Computed values

Q: What does r²SCAN give for tetragonal InPd₁₄Sc (P4/mmm, #123)?
A: The unit-cell volume (Z = 1) is 245.9 Å³ and the volume per atom is 15.37 Å³.

Q: What does MS2 give for trigonal Cu₃TaTi₂ (P3m1, #156)?
A: The unit-cell volume (6 atoms) is 87.26 Å³.

Q: What does GGA-PBEsol give for tetragonal AsCu₃Te₄ (I4̄2m, #121)?
A: The unit-cell volume is 413.6 Å³ and the number of atoms in the cell is 16.

Q: What does GGA-PBEsol give for cubic P₂₇PtZr₂₆ (Fm3̄m, #225)?
A: The unit-cell volume (Z = 4) is 3862 Å³.

Task: estimate the HSE result for cubic Mg₂OSc₆ (Fm3̄m, #225).
Answer: unit-cell volume (Z = 4) 754.7 Å³ and volume per atom 20.96 Å³

Q: What does MACE-MPA-0 (machine-learned potential) give for spinel In₂MgO₄?
A: The unit-cell volume (56 atoms) is 737.5 Å³.

Task: estimate the r²SCAN result for monoclinic FeGeYb (C2/m, #12) (remark: doubtful).
Answer: unit-cell volume (Z = 4) 223.3 Å³

Q: What does GFN1-xTB (tight binding) give for tetragonal ordered In₀.₂₅Ga₀.₂₅Al₀.₅P (P4̄m2, #115)?
A: The unit-cell volume is 181.8 Å³ and the number of atoms in the cell is 8.

Q: What does r²SCAN give for trigonal Li₂Mg₂SiSr₂Te₃ (P3̄m1, #164)?
A: The unit-cell volume (Z = 2) is 564.0 Å³ and the volume per atom is 28.20 Å³.

Task: estimate the r2SCAN+rVV10 result for monoclinic BaN₂ (C2/c, #15).
Answer: unit-cell volume 217.4 Å³ and number of atoms in the cell 12

Q: What does r²SCAN give for trigonal O₂Pd (P3̄m1, #164)?
A: The unit-cell volume is 35.40 Å³ and the number of atoms in the cell is 3.

Task: estimate the vdW-DF-cx result for Rb4Ge(P2S6)2 (C2/c).
Answer: unit-cell volume 2261 Å³, number of atoms in the cell 84 and volume per atom 26.92 Å³

Q: What does r2SCAN+U+rVV10 give for monoclinic Cl₈Cu₃Ni (C2/m, #12)?
A: The unit-cell volume (Z = 2) is 491.8 Å³ and the volume per atom is 20.49 Å³.

Task: estimate the SevenNet-0 (machine-learned potential) result for tetragonal CdTe₂Zn (P4̄m2, #115).
Answer: unit-cell volume 131.2 Å³ and number of formula units Z 1

Task: estimate the r2SCAN+U result for trigonal Ni₂O₆W (P3, #143).
Answer: unit-cell volume 472.7 Å³ and number of formula units Z 4

Task: estimate the HISS result for tetragonal InTa₃ (P4/mmm, #123).
Answer: unit-cell volume (4 atoms) 74.15 Å³

Task: estimate the GGA-PBEsol result for Rb2Te5 (C2/m).
Answer: unit-cell volume (14 atoms) 530.3 Å³

Q: What does r²SCAN give for rhombohedral B₄MgN₂OSc₄ (R3m, #160)?
A: The unit-cell volume (hexagonal axes) is 391.3 Å³ and the number of atoms in the cell is 36.

Task: estimate the DFT-LDA result for bcc Au (remark: doubtful).
Answer: unit-cell volume 33.82 Å³ and number of atoms in the cell 2

Task: estimate the r2SCAN+rVV10 result for monoclinic BiCl₆CsCu (C2, #5).
Answer: unit-cell volume (Z = 2) 592.6 Å³

Task: estimate the r2SCAN+rVV10 result for orthorhombic F₃PbTl (Pnma, #62).
Answer: unit-cell volume 399.0 Å³, number of formula units Z 4 and volume per atom 19.95 Å³

Task: estimate the GGA-PBEsol result for cubic H₆MnNa₂ (Fm3̄m, #225).
Answer: unit-cell volume 383.6 Å³ and number of atoms in the cell 36

Task: estimate the r²SCAN result for tetragonal Br₄Cs₂Pd (I4/mmm, #139).
Answer: unit-cell volume 602.5 Å³ and number of formula units Z 2

Q: What does BLYP give for orthorhombic Na₂O₃Si (Cmc2₁, #36)?
A: The unit-cell volume is 323.8 Å³ and the number of atoms in the cell is 24.

Q: What does EAM (force field) give for orthorhombic Co₄NiPt (Pmm2, #25)?
A: The unit-cell volume is 69.51 Å³, the number of atoms in the cell is 6 and the volume per atom is 11.58 Å³.

Q: What does GGA-PBEsol give for orthorhombic Ag₃Cu₂ (Immm, #71)?
A: The unit-cell volume (Z = 2) is 146.0 Å³.

Q: What does SevenNet-0 (machine-learned potential) give for orthorhombic ordered In₀.₂₅Ga₀.₇₅N (Pmm2, #25)?
A: The unit-cell volume (8 atoms) is 101.7 Å³.

Task: estimate the r2SCANh result for rhombohedral ordered Sn₀.₇₅Ge₀.₂₅S (R3, #146).
Answer: unit-cell volume (hexagonal axes, 24 atoms) 636.7 Å³

Task: estimate the r²SCAN result for hexagonal Ac₃Ir (P6̄m2, #187).
Answer: unit-cell volume 155.3 Å³ and number of atoms in the cell 4

Task: estimate the r²SCAN result for CaCu2As2 (I4/mmm).
Answer: unit-cell volume (10 atoms) 178.2 Å³

Task: estimate the r2SCAN+rVV10 result for orthorhombic La₃PtSb (Pnma, #62).
Answer: unit-cell volume (Z = 4) 627.8 Å³

Q: What does GGA-PBEsol give for NiPtBi2 (P-3m1)?
A: The unit-cell volume (Z = 1) is 83.01 Å³ and the volume per atom is 20.75 Å³.